First-principles data

## Sb₂Se₂S (space group R3m, No. 160)
r2SCAN+rVV10 results
K/G: 1.68
longitudinal wave speed c_L: 3.44 km/s
shear-wave speed c_s: 1.98 km/s
average sound velocity: 2.20 km/s
Debye temperature θ_D: 220 K
glass limit of κ_lat: 0.47 W m-1 K-1

## Ga₂Ru₂BaC (space group P4/mmm, No. 123)
DFT-r2SCAN results
remark: metallic, and in good metals electrons carry most of the heat
K/G: 1.31
longitudinal wave speed c_L: 5.26 km/s
shear-wave speed c_s: 3.23 km/s
average sound velocity: 3.57 km/s
Debye temperature θ_D: 410 K
glass limit of κ_lat: 0.97 W m-1 K-1

## TlKCs₂O₃ (space group C2/m, No. 12)
r2SCAN+rVV10 results
energy above hull (E_hull): 23 meV/atom
atomization energy per atom: 3.18 eV atom⁻¹
ρ_calc: 5.70 g cm⁻³
spin-orbit-corrected formation energy per atom: -1.261 eV atom⁻¹

## monoclinic BaCO₃, under 12 GPa
LC-ωPBE+SOC results
calculated VBM–CBM gap: 12.39 eV

## ordered Mg₀.₅Cd₀.₅Te (space group R3m, No. 160), substitutional Cr on the Mg site (Cr_Mg)
r2SCAN+rVV10 with HSE06 band edges results
(0/+1) donor level above the valence band: 0.51 eV
(0/+1) donor level below the conduction band: 1.71 eV
(−1/0) acceptor level above the valence band: 1.59 eV
(−1/0) acceptor level below the conduction band: 0.63 eV

## NiInTeO6 (space group P42nm)
DFT-HSE06 results
calculated VBM–CBM gap: 1.68 eV

## AgRh₂Y₄ (space group R3̄m, No. 166)
DFT-r2SCAN results
Im ε_inter at ħω = 0.5 eV: 45
Im ε_inter at ħω = 0.75 eV: 29
Im ε_inter at ħω = 1 eV: 23
Im ε_inter at ħω = 1.25 eV: 20
Im ε_inter at ħω = 1.5 eV: 18
Im ε_inter at ħω = 2 eV: 11

## Ag₃Pd₈ (space group C2/m, No. 12)
SevenNet-0 (machine-learned potential) results
average volume per atom: 16.1 Å³/atom

## CrMo₂W (space group Imm2, No. 44)
DFT-HSE06 results
calculated VBM–CBM gap: 0.00 eV

## BiGd₃O₄I₄ (space group Amm2, No. 38)
r2SCAN+rVV10 results
energy above hull (E_hull): 5 meV/atom
atomization energy per atom: 5.24 eV atom⁻¹
ρ_calc: 7.17 g cm⁻³
spin-orbit-corrected formation energy per atom: -2.473 eV atom⁻¹

## Ga₄IrCoSc₂ (space group Amm2, No. 38)
DFT-r2SCAN results
ρ_calc: 8.01 g cm⁻³

## BiInRb₂ (space group Cmcm, No. 63)
r2SCAN+SOC results
average volume per atom: 42.3 Å³/atom